DFT results

crystal  symmetry  theory  result
NdIrI  R$\bar{3}$m, No. 166  rev-vdW-DF2  unit cell volume (hexagonal axes) 556.9 Å³; number of atoms in the cell 18
zincblende cadmium(II) sulfide  -  MACE-MPA-0+D3(BJ) (machine-learned potential)  unit-cell volume 202.5 Å³; number of formula units Z 4
RbGeH$_{2}$  C2, No. 5  DFT (PBEsol)  conventional cell volume 379.5 Å³; number of atoms in the cell 16
LuBiAl$_{2}$O$_{6}$  Fm$\bar{3}$m, No. 225  DFT (PBE)  unit-cell volume (40 atoms) 416.3 Å³
NaCaLaBr$_{6}$  P3, No. 143  r2SCAN meta-GGA  cell volume V (9 atoms) 254.2 Å³
GaAlP2  C2/m  PET-OMat-S (machine-learned potential)  cell volume V 339.8 Å³; number of formula units Z 4
CaPb3I8  R-3m  r2SCAN+rVV10  cell volume V (hexagonal axes, Z = 3) 1508 Å³
BaIn$_{2}$O$_{4}$  P2$_{1}$/c, No. 14  HSE06+D3  unit-cell volume 803.0 Å³; number of atoms in the cell 56
NiBe8Ge3Si4P16  I-4  r2SCAN meta-GGA  unit-cell volume 1079 Å³; number of formula units Z 2
ScGaAl2N4  Pmm2  PET-OMat-S (machine-learned potential)  unit-cell volume (8 atoms) 95.00 Å³; volume per atom 11.87 Å³
Mg$_{2}$ZnO$_{3}$  P3m1, No. 156  r2SCAN meta-GGA  volume of the conventional unit cell (12 atoms) 141.6 Å³
MgCd2S2Te  P3m1  SevenNet-l3i5 (machine-learned potential)  volume of the conventional unit cell (6 atoms) 170.0 Å³
wurtzite cadmium(II) selenide  P6$_{3}$mc, No. 186  PET-OMat-S (machine-learned potential)  unit cell volume 119.6 Å³; number of formula units Z 2
Ta5NbRu6  C2/m  r2SCAN meta-GGA  cell volume 380.4 Å³; number of atoms in the cell 24
MgLaCu$_{2}$  Fm$\bar{3}$m, No. 225  DFT-LDA  volume of the unit cell 302.4 Å³; number of formula units Z 4
PdTiO$_{4}$  Cmmm, No. 65  HSE06 hybrid DFT  conventional cell volume (Z = 2) 124.1 Å³; volume per atom 10.34 Å³
TaNbC2  P-6m2  r2SCAN meta-GGA  unit cell volume 52.44 Å³; number of formula units Z 1
Na$_{2}$PaTiS$_{4}$  P2/m, No. 10  r2SCAN meta-GGA  volume of the conventional unit cell 167.7 Å³; number of formula units Z 1
C$_{14}$H$_{26}$CuO$_{20}$S$_{2}$  P$\bar{1}$, No. 2  r2SCAN+rVV10  unit-cell volume (Z = 1) 572.0 Å³; volume per atom 9.080 Å³
1T-tantalum disulphide  P$\bar{3}$m1, No. 164  vdW-DF3-opt2  unit cell volume 56.91 Å³; number of formula units Z 1; volume per atom 18.97 Å³
W$_{2}$IrPt  Pmmm, No. 47  r2SCAN meta-GGA  conventional cell volume 60.56 Å³; number of atoms in the cell 4
Mg$_{4}$Cd$_{4}$S$_{4}$TeSe$_{3}$  I4/mmm, No. 139  HSE06 hybrid DFT  volume of the unit cell 680.7 Å³; number of formula units Z 2
ZrTiO4  I-4m2  PET-MAD-S 1.6 (machine-learned potential)  unit cell volume 154.2 Å³; number of atoms in the cell 12
NbAl  Fd$\bar{3}$m, No. 227  vdW-DF2  unit cell volume 281.6 Å³; number of formula units Z 8